DFT results

Task: estimate the r2SCAN+rVV10 result for LiZn2InS4 [I-42m].
Answer: net magnetic moment 0.00 μB per formula unit

Task: estimate the DFT-PBEsol result for orthorhombic NH4LiCl2 [Pna21].
Answer: net magnetic moment 0.00 μB per formula unit

Task: estimate the revTPSS result for cubic MnCu3 [Pm-3m] (remark: not the ground state).
Answer: net magnetic moment 3.98 μB per formula unit

Q: What does DFT (r2SCAN) give for ThPtIn2 [Cmcm]?
A: The net magnetic moment is 0.00 μB per formula unit.

Task: estimate the DFT (r2SCAN) result for LiMgScTeSe2 [R3m].
Answer: net magnetic moment 0.00 μB per formula unit

Q: What does DFT-PBE give for hexagonal La7Ni3 [P63mc]?
A: The net magnetic moment is 0.00 μB per formula unit.

Task: estimate the r2SCAN+U result for monoclinic Fe2O(PO4) [C2/c].
Answer: net magnetic moment 0.00 μB per formula unit

Task: estimate the DFT-PBEsol result for stannite-type Cu2ZnSnSe4.
Answer: net magnetic moment 0.00 μB per formula unit

Q: What does DFT (r2SCAN) give for orthorhombic KLuZnSe3 [Cmcm]?
A: The net magnetic moment is 0.00 μB per formula unit.

Task: estimate the DFT (r2SCAN) result for rhombohedral Zr5Ga2C3 [R-3m].
Answer: net magnetic moment 0.00 μB per formula unit

Task: estimate the r2SCAN+rVV10 result for monoclinic LuYCl3 [C2/m].
Answer: net magnetic moment 0.00 μB per formula unit

Task: estimate the TM result for L21 TiMn2Al (remark: doubtful).
Answer: net magnetic moment 2.99 μB per formula unit